crystal  space group  theory  cell volume (hexagonal axes, 30 atoms) [Å³]
rhombohedral HfSc2MgO6  No. 148  MACE-MPA-0 (machine-learned potential)  374.2